Calculated properties

[r2SCAN+SOC] MgZn2As2O8 in P21/c, electrons: highest power factor over relaxation time (600 K) = 7.2 ×10¹⁰ W/(m K² s), highest power factor over relaxation time (900 K) = 13 ×10¹⁰ W/(m K² s)